DFT results

crystal & symmetry & theory & optical dielectric constant (real part, 633 nm) & Im(ε) at 633 nm \\
\hline
Ni$_9$AlGe$_2$ & P4/mmm & r2SCAN & -14 & 28 \\
DyAl & Pbcm & r2SCAN & -3.0 & 20 \\
Hf3Pd2Al7 & R-3m & r2SCAN & 5.9 & 26 \\
TbH$_3$ (terbium(III) hydride) & Fm$\bar{3}$m & r2SCAN & 9.4 & 14 \\
LiCa$_2$Pt$_4$Si$_3$ & P$\bar{4}$m2 & r2SCAN & -7.4 & 12 \\
Zr$_2$Pd$_4$Au$_3$ & C2/m & r2SCAN & 9.5 & 21 \\
EuPb & P4/mmm & r2SCAN & -3.6 & 16 \\
BaCu$_3$Ge$_2$ & C2/m & r2SCAN & -2.4 & 16 \\
AuNbS$_2$ & P$\bar{6}$m2 & r2SCAN & 9.3 & 15 \\
Hf2TiTaN & P4/mmm & r2SCAN & 1.3 & 21 \\
TaW$_4$Mo$_5$ & P4/mmm & r2SCAN & -1.3 & 25 \\
ScPd$_2$Al & P6$_3$/mmc & r2SCAN & -1.8 & 7.2 \\
Ba4CaZn5 & P4/mmm & r2SCAN & -4.7 & 11 \\
ordered TiGe$_{1.5}$Si$_{0.5}$ & C222$_1$ & r2SCAN & 6.3 & 22 \\
Ag$_2$Au$_3$Zn$_2$ & C2/m & r2SCAN & -17 & 6.5 \\
TaP$_4$ & C2/c & r2SCAN & 9.0 & 13 \\
Ti$_2$RhPdAl$_2$ & P$\bar{6}$m2 & r2SCAN & -6.5 & 23 \\
Ta$_2$Nb$_5$Ir & I4/mmm & r2SCAN & -7.0 & 30 \\
LaPdAuSn & P$\bar{3}$m1 & r2SCAN & 3.1 & 10 \\
RhPt$_2$B & Cm & r2SCAN & -9.6 & 20 \\
DyAl$_3$ & R$\bar{3}$m & r2SCAN & 2.7 & 28 \\
Ba$_2$ZnGe & P2$_1$/m & r2SCAN & 3.6 & 13 \\
PtVS$_2$ & R$\bar{3}$m & r2SCAN & -1.4 & 16 \\
LaRh$_2$GeN & Cmcm & r2SCAN & -1.1 & 15 \\